First-principles data

Task: estimate the PBEsol result for V<sub>4</sub>N<sub>5</sub> (No. 194).
Answer: cell volume V 149.8 Å³, number of formula units Z 2 and volume per atom 8.320 Å³

Q: What does r2SCAN give for Ba2Cu2ZrS5 (C2/m)?
A: The cell volume V (Z = 2) is 446.0 Å³.